{"compound": "La7ScAl8O24", "space_group": "Pm-3m", "method": "DFT-r2SCAN", "E_f [eV/atom]": -3.55}